[HSE06 hybrid DFT] HfSiO4 in I41/amd, Ti on Hf's site next to a vacancy of Si (remark: Ti_Hf–v_Si can rearrange into a lower defect): charge-state transition level (3-/-) referenced to the VBM = 2.91 eV, charge-state transition level (3-/-) under the CBM = 4.33 eV